DFT results

r²SCAN+rVV10 gives CaCoSr [C2/m, No. 12] a number of 3d electrons per cobalt atom in filled states of 8.0 and an occupied Co 3d band center relative to the Fermi level of -2.14 eV.
Boltzmann equation in the hybrid HSE06 gives CTeY<sub>2</sub> [P6<sub>3</sub>/mmc, No. 194] (temperature: 300) (remark: without scattering by electrons; metallic, and in good metals electrons carry most of the heat; the lattice part leaves out scattering by electrons, so may be too high) a direction-averaged lattice thermal conductivity κ<sub>lat</sub> at room temperature from the HSE06 phonon BTE of 5.42 W m⁻¹ K⁻¹, a HSE06 Boltzmann-transport lattice thermal conductivity κ<sub>l</sub> along the poorest-conducting direction at room temperature of 5.17 W m⁻¹ K⁻¹ and a max-to-min anisotropy ratio of the phonon thermal conductivity at room temperature from HSE06 BTE calculations of 1.15.
r²SCAN+rVV10 gives FeLiSe<sub>2</sub> [P3m1, No. 156] a crystallographic density D<sub>x</sub> of 4.03 g/cm^3, a decomposition energy (negative if stable) of 116 meV atom⁻¹ and a cohesive energy E<sub>c</sub> of 3.64 eV/atom.
r2SCAN gives Al<sub>3</sub>Pt<sub>2</sub>Sc<sub>2</sub>Si [Cm, No. 8] a V<sub>zz</sub>(Si) of 1.28 ×10²¹ V/m² and an asymmetry parameter of the electric field gradient at Si of 0.56.
r2SCAN gives ordered Cd<sub>0.125</sub>Zn<sub>0.875</sub>Se<sub>0.25</sub>Te<sub>0.75</sub> [Pmm2, No. 25] a calculated electronic band gap of 1.4 eV.
r2SCAN gives La2Ru3IrGe4 [P-4m2] a ρλ along the worst axis of 24.9 ×10⁻¹⁶ Ω m².
HSE06 predicts that ordered ZnSn<sub>0.5</sub>Si<sub>0.5</sub>As<sub>2</sub> [I-42m, No. 121] has a ΔH<sub>f</sub> of -0.3 eV/atom.
r²SCAN + spin-orbit coupling gives O<sub>7</sub>P<sub>2</sub>VZn [P-1, No. 2] a magnetocrystalline anisotropy K of 0.020 MJ/m³ and an E<sub>MAE</sub> of 0.015 meV per magnetic atom.
vdW-DF3-opt1 gives YScAl4 [F-43m] an electronic DOS in a window of about ±0.4 eV centered on the Fermi energy of 0.566 states/eV per atom.
r2SCAN predicts that S<sub>5</sub>Sc<sub>6</sub> [R-3m, No. 166] has a calculated electronic band gap of 0.0 eV.
PBEsol gives MgCd2S3 [P3m1] (-3% biaxial strain in the (0001) plane) a frequency of the lowest Γ-point optical mode (negative values denote imaginary frequencies) of 25.42 1/cm, an ε<sub>∞</sub> (isotropic average) of 5.472 and a direction-averaged n(0) of 2.339.
r²SCAN+rVV10 with HSE06 band edges gives AlSb(110) on Cu<sub>2</sub>O(110) a valence band step from the substrate to the film of 0.867 eV and a conduction band step from the substrate to the film of 0.470 eV.